Simulation summary

| formula | symmetry | case | method | remark | result | experiment |
|---|---|---|---|---|---|---|
| La2O2(CN2) | P-3m1 | electrons | HSE06 + spin-orbit coupling | - | Seebeck coefficient α for a doping density of 1e+18/cm³ at 900 K -759 μV/K; Seebeck coefficient α for a doping density of 1e+19/cm³ at 900 K -560 μV/K; Seebeck coefficient α for a doping density of 1e+20/cm³ at 900 K -363 μV/K; Seebeck coefficient α for a doping density of 1e+21/cm³ at 900 K -169 μV/K | - |
| Mo2PtRh | P4/mmm | - | DFT-PBEsol | - | stiffness matrix element C13 200.9 GPa; stiffness matrix element C33 506.8 GPa; stiffness matrix element C44 205.5 GPa; orientationally averaged unscreened plasma frequency 6.601 eV; intraband plasma energy for polarisation parallel to the basal plane 7.065 eV; c-axis unscreened plasma energy 5.559 eV | - |
| Ba3Rh4Sn4 | I-43m | - | DFT-r2SCAN | - | K_0 76 GPa | - |
| Cs3SiS3 | C2/m | - | DFT-HSE06 | - | calculated band-gap energy 3.44 eV | - |
| HfNi5B2 | Immm | - | DFT-r2SCAN | - | hyperbolic bandwidth 0.00 eV; average interband ε₂ between 800 and 2500 nm 53 | - |
| CdGeO3 | C2/c | - | DFT-r2SCAN | - | m*_DOS (electrons) 0.29 m₀; N_c at 300 K 3.8e+18 per cm³; spacing of the two lowest CBs 3.22 eV; effective mass of a hole (m*_h) 3.0 m₀; valence-band density-of-states effective mass 4.7 m₀; valence band effective density of states N_v at 300 K 2.6e+20 per cm³ | - |
| MgZr4S8 | C2/m | - | DFT-r2SCAN | - | bare conduction-electron plasma energy E_p 2.98 eV; smallest principal value of unscreened ħω_p 0.76 eV; lowest-energy plasmon 1.36 eV; width Δ(ħω) of the transparency band above the plasmon 0.90 eV; solar absorptivity of the opaque material 67 %; T_lum (film thickness 10 nm) 70 % | - |
| Cu3Au-type Ni3In | - | - | TASK | - | electronic DOS in a window of about ±0.4 eV centered on the Fermi energy 0.786 states/eV per atom; DOS spin polarization near E_F -57.67 %; max. atomic spin moment m_s 0.318 Bohr magnetons | - |
| SrSc2S4 | Pnma | (100) slab, outermost layer Sr, subsurface S | DFT-r2SCAN | - | Δz of surface Sr (positive away from the slab center) -0.40 Å | - |
| BaSi6 | Cmcm | Ga substituting for Si (site 2 of 3), 1 in 36 | v2-sregTM | - | electronic DOS in a window of about ±0.4 eV centered on the Fermi energy 0.318 states/eV per atom | - |
| junction between InxAl1−xAs (x = 0.25) and AlAs, coherently strained to (110)-oriented Al0.75Ga0.25As | - | - | HSE06 + spin-orbit coupling | - | E_c(second layer) - E_c(first layer) -0.003 eV; E_v(first layer) - E_v(second layer) 0.297 eV; calculated band gap E_g of the first layer 1.695 eV; calculated band gap E_g of the second layer 1.989 eV | - |
| CuGa3As2Te2 | P-4m2 | Cu on the Ga site (Cu_Ga), Wyckoff 1d, x = 0, y = 0, z = 0.5, most favourable chemical potentials for this defect | r2SCAN+rVV10 with HSE06 band edges | further charges may be stable | formation energy for E_F in the middle of the band gap 0.09 eV | - |
| MoO(PO4) | P-1 | - | r2SCAN+U | - | minimum phosphorus–oxygen bond distance d_min 1.52 Å; minimum molybdenum–oxygen bond distance d_min 1.69 Å | - |
| ordered Zr0.25Ti0.75Zn | P4/mmm | - | DFT-r2SCAN | - | elastic stiffness constant C11 218 GPa; elastic stiffness constant C12 15.3 GPa; elastic stiffness constant C13 103 GPa; elastic stiffness constant C33 150 GPa; elastic stiffness constant C44 98.3 GPa; elastic stiffness constant C66 22.4 GPa | - |
| MgSiO3 post-perovskite | Cmcm | - | MACE-MPA-0+D3(BJ) (machine-learned potential) | - | ΔH_f -2.84 eV/atom | MgSiO3 (enstatite, Pbca): formation enthalpy = -1549 kJ/mol (298 K) |
| Sc3Nb2Fe8Zn2 | I-4 | double counting: fixed, bands: r2scan, kelvin: 600 | r2SCAN+DMFT at 600 K with a fixed double counting, paramagnetic | - | DMFT spectral gap in the paramagnetic state 0.0 eV; maximum persistent local magnetic moment along one axis in the paramagnetic state (DMFT) 0.69 Bohr magnetons; largest DMFT instantaneous on-site magnetic moment (z component) 1.94 Bohr magnetons | - |
| ordered Cd0.75Hg0.25S | P-4m2 | substitutional P on the S site (P_S) (next to 4 Cd), 1 of 16 replaced | r2SCAN+D3(BJ) | - | substitutional energy 2.67 eV | - |
| Rh5GeB2 | Immm | - | DFT-r2SCAN | - | electron occupation of the 4d subshell per rhodium atom 8.2; mean energy of the filled rhodium 4d states measured from the Fermi level -2.97 eV; electron occupation of the 4s subshell per germanium atom 1.5; mean energy of the filled germanium 4s states measured from the Fermi level -9.14 eV; electron occupation of the 4p subshell per germanium atom 2.6; mean energy of the filled germanium 4p states measured from the Fermi level -4.07 eV | - |
| Dy2Mn12P7 | P-6 | - | DFT-r2SCAN | 4f moments left out | logarithmic volume derivative of the magnetic moment 1.29; bulk modulus −V(∂P/∂V) 89.0 GPa | - |
| KNi4O8 | R-3m | - | DFT-r2SCAN | - | density ρ 3.78 g cm⁻³; energy relative to competing phases 1 meV per atom; cohesive energy per atom 4.38 eV/atom; DOS at E_F 0.28 per eV per atom | - |
| Tl2MgRh3F12 | R-3m | - | DFT-r2SCAN | - | electron occupation of the 2p subshell per fluorine atom 5.6; mean energy of the filled fluorine 2p states measured from the Fermi level -6.12 eV | - |
| PbYb2Se4 | Pnma | - | r2SCAN+rVV10 | - | magnetic moment 0.00 μ_B/atom | - |
| Ba4Ti11O26 | P1 | - | DFT-r2SCAN | - | cell volume per atom 13.0 A^3/atom | - |
| ordered Cs0.5Rb1.5AuP | Pm | - | r2SCAN+rVV10 shifted to the HSE06 gap | - | calculated E_onset − E_g 0.34 eV; photon energy hν at the 10 per micron onset of direct absorption 2.33 eV; direct absorption coefficient at 589 nm 2.5 per μm; limiting efficiency of a 0.5-micrometre-thick solar cell based on the direct absorption spectrum 23.5 % | - |
| Cs2TiO3 | Cmcm | - | DFT-HSE06 | - | calculated band-gap energy 5.02 eV | - |
| amorphous N0.5714Si0.4286 | - | substitutional H on the N site (H_N), average over sites | DFT-HSE06 | this method failed its lab check in oxides; a learned potential made the glass | trap level E_t − E_v (2+/+) 1.96 eV; trap depth E_c − E_t (2+/+) 2.25 eV; trap level E_t − E_v (+/0) 0.91 eV; trap depth E_c − E_t (+/0) 3.30 eV; trap level E_t − E_v (2+/0) 1.43 eV; trap depth E_c − E_t (2+/0) 2.78 eV | - |
| C49-TiSi2/Si(110), with As segregated at the interface | - | - | DFT-r2SCAN | - | interfacial energy 1.21 J/m2 | - |
| BaPdGa | P213 | - | DFT-r2SCAN | - | ΔH_f -0.70 eV/atom | - |
| V2SiO7 | Pa-3 | - | DFT-r2SCAN | - | ratio of bulk to shear moduli (K/G) 1.35; longitudinal sound velocity 6.83 km s⁻¹; transverse sound velocity 4.17 km s⁻¹; average speed of sound 4.61 km s⁻¹; Debye temperature 576 K; κ_min 1.5 W/m-K | - |
| Fe3Ni | Immm | - | PET-OMat-S (machine-learned potential) | - | ΔH_f 0.03 eV/atom | - |
| RbTe | Pbam | - | r2SCAN+D3(BJ) | - | lowest zone-centre optic mode frequency (negative when imaginary) 26.17 cm⁻¹ | - |
| Tl2NiCl5 | P4/mmm | - | r2SCAN+U+rVV10 | - | m*_DOS (electrons) 4.9 m₀; N_c at 300 K 2.8e+20 per cm³; spacing of the two lowest conduction bands in the spin channel of the CBM 1.65 eV; effective mass of a hole (m*_h) 1.5 m₀; valence-band density-of-states effective mass 4.5 m₀; valence band effective density of states N_v at 300 K 2.4e+20 per cm³ | - |